Computed values

At the r²SCAN+U+rVV10 level, CdCl2-type manganous chloride (temperature: 300) (remark: without scattering by spins) shows a phonon thermal conductivity κph in the direction where it is highest, from the Boltzmann equation with r2SCAN+U at 300 K of 5.64 W/m-K, an average lattice thermal conductivity of the isotopically pure crystal at 300 K (BTE, r2SCAN+U) of 4.14 W/m-K, a BTE-calculated LTC along the a axis at 300 K using r2SCAN+U of 5.64 W/m-K, a lattice thermal conductivity along the b axis at 300 K (BTE, r2SCAN+U) of 5.64 W/m-K and a κph ∥ c (300 K, BTE, r2SCAN with Hubbard U) of 1.09 W/m-K.
According to r²SCAN, V3CrGaSe8 (space group R3m) has an on-site magnetic moment m_Cr of 2.91 Bohr magnetons and an on-site magnetic moment m_V of 1.68 Bohr magnetons.
According to r²SCAN, Cd3V2O8 (cadmium orthovanadate) (space group Cmce) has a c-axis electron effective mass of 2.5 m₀, an a-axis electron effective mass of 2.8 m₀ and an electron m* (∥ b) of 3.5 m₀.
According to r²SCAN+U, Cr3LiO8 (space group C2/m) has a calculated energy band gap of 1.9 eV.
According to r²SCAN, KAs4O6N3 (space group P6/mmm) has a mean Bader basin volume V_Bader of K of 20.5 Å3, a mean Bader basin volume V_Bader of As of 18.1 Å3, a mean Bader basin volume V_Bader of O of 15.0 Å3 and a mean Bader basin volume V_Bader of N of 14.7 Å3.
At the r²SCAN level, Ir2LaP2 (space group P4/nmm) (remark: metallic, and in good metals electrons carry most of the heat) shows a B/G of 2.04, a vl of 5.18 km s⁻¹, a shear wave velocity of 2.82 km s⁻¹, a mean sound velocity vm of 3.15 km s⁻¹, a Debye temperature (ΘD) of 365 K and a minimum phonon thermal conductivity of 0.91 W/m-K.
At the r²SCAN level, Zn3Pd2 (space group R-3m) shows a plasma energy of 6.56 eV, an rms Fermi velocity ⟨v_F²⟩^(1/2) of 11.3 ×10⁵ m/s, a product of resistivity and mean free path of 13.1 ×10⁻¹⁶ Ω m², a minimum unscreened plasma frequency of 4.89 eV, a maximum plasma energy ħω_p of 7.25 eV and a ρλ product along the best axis of 11.0 ×10⁻¹⁶ Ω m².
At the r²SCAN+SOC level, C13H22N2O (space group P-1) shows a hole-band spin splitting of 0.00 meV, a valence-band spin-splitting coefficient α of 0.00 eV Å, a conduction-band spin splitting of 0.00 meV and a conduction-band spin-splitting constant α of 0.00 eV Å.
At the r²SCAN level, Rh2ScSi (space group Cmcm) shows a formation energy of -1.0 eV/atom.
At the r²SCAN level, TlInWO6 (space group P321) shows a self-trapping energy of the electron polaron of 0.21 eV and a depth of the electron polaron state below the conduction band minimum of 0.99 eV.
According to r²SCAN, PdTi4 (space group I4/mmm) has a formation energy of -0.2 eV/atom.
At the PBEsol level, Sn2Co2Sr (space group I4/mmm) shows an elastic modulus C33 of 110.3 GPa, an elastic modulus C44 of 38.59 GPa, a Poisson's ratio from the Hill-averaged bulk and shear moduli of 0.307, a polycrystalline P-wave velocity of 4.160 km s⁻¹, a transverse wave speed cT in a polycrystalline solid of 2.196 km s⁻¹ and a Debye temperature from elastic constants of 267.5 K.
At the r²SCAN+rVV10 level, SnAs2O5 (space group P2/c) shows a total magnetic moment per atom of 0.0 Bohr magnetons per atom.
At the r²SCAN level, ThNa2KF8 (space group I-4m2) shows a Th quadrupolar coupling magnitude of 10.5 MHz, a highest Th NQR frequency of 3.16 MHz, an electric field gradient Vzz at F of 4.53 ×10²¹ V/m² and a ηQ(F) of 0.59.
At the r²SCAN level, PdRhLa2Ge4 (space group Amm2) shows a CIELAB lightness of 73, an a* (CIELAB colour) of -1, a CIELAB yellow-blue coordinate b* of 3 and a chroma C* of 3.
According to r²SCAN, CsPdS2O8 (space group P-1) has a depth of the opposite-spin VBM below the overall VBM of 0.07 eV and a conduction band edge splitting ΔEc between spin channels of 2.19 eV.
At the r²SCAN+rVV10 level, AgTe5 (space group Cm) shows an unscreened intraband plasma energy of 2.11 eV, a lowest bare plasma energy over all polarisations of 1.13 eV, a ħω of the lowest plasmon of 16.04 eV, a fraction of incident sunlight absorbed by an opaque specimen of 53 %, a VLT (10 nm film) of 18 % and a hyperbolic window width of 0.00 eV.
According to r²SCAN, ZnPdCaSi2 (space group I-4m2) has a ħω_p,a of 5.1 eV and a Drude plasma energy ħω_p in the c direction of 5.5 eV.
According to HSE06, Pb2O3 (dilead trioxide) (space group P21/c) has a calculated minimum direct band gap of 2.17 eV.
According to r²SCAN, NaLa(SO4)2·H2O (space group P3121) has an effective hole mass parallel to the ab plane of 8.5 m₀.
At the r²SCAN level, Y(SeO4)F (space group C2/m) shows an average on-site force constant of Y of 233 N/m, an average on-site force constant of Se of 979 N/m, an average on-site force constant of O of 278 N/m and an average on-site force constant of F of 111 N/m.
At the r²SCAN+rVV10 level, Cs2CuVSe4 (space group Fddd) shows an electric field gradient Vzz at Cs of -1.10 ×10²¹ V/m², a ηQ(Cs) of 0.51, a Cs quadrupolar coupling magnitude of 0.091 MHz, a highest Cs NQR frequency of 0.019 MHz, an electric field gradient Vzz at Cu of -1.10 ×10²¹ V/m² and a ηQ(Cu) of 0.51.
At the HSE06 level, ScAgTe2 (space group P-421m) shows a calculated energy band gap of 1.0 eV.
According to r²SCAN, B7P2As3Sb2 (space group R3m) (+3.6% biaxial strain in the (11-20) plane) has a half-trace of the in-plane stress tensor (compression negative) of 10.80 GPa.
According to r²SCAN+U, the (210) facet of TiGeVO6 (space group P42nm) (top layer 3 O, then TiGeV and, on the other side, top layer 3 O, then 3 O, TiGeV and 3 O) has a γ_avg of 1.00 J/m2, an occupied surface-state energy relative to the VBM of 0.89 eV, an unoccupied surface-state position below the conduction band edge of 0.17 eV and a tensile surface stress averaged over both faces and all in-plane directions of 1.2 N/m.
At the r²SCAN+U+rVV10 level, CoCuAg2O4 (space group P2/m) shows a volume of 11 Å3/atom.
According to r²SCAN, U2LaNa3S6 (space group C2/m) has a formation energy of -1.9 eV/atom.
According to LDA, a neutral Cd vacancy defect (v_Cd) in FeCd4OSe4 (space group I-4) (30-atom cell) has a density of states within about 0.4 eV of the Fermi energy of 0.338 states/eV per atom, a spin polarisation of the electronic states near the Fermi level of -66.88 %, a M_tot per cell of 14 Bohr magnetons and a maximum spin magnetic moment on a single atom of 3.578 Bohr magnetons.
At the r²SCAN+U shifted to the HSE06 gap level, UCrInO6 (space group P-31c) shows a refractive index extrapolated to infinite wavelength of 2.26, an ε∞ of 5.13, an index of refraction at 589 nm of 2.37, an optical anisotropy Δn in the long-wavelength limit of 0.008, a Δn at 589 nm of 0.003 and a reciprocal dispersive power of 15.
At the HSE06+SOC level, ZrSnS3 (space group Pnma) shows an intrinsic electron or hole concentration at 900 K of 1.5e+16 per cm³.
At the r²SCAN level, the (101) facet of Al8Cu4Tb (space group I4/mmm) (top layer Al, then Cu2Al2) shows an electron work function of 4.3 eV.
At the PBEsol level, SnHf3Ba4O12 (space group P4/mmm) shows a calculated energy band gap of 2.8 eV.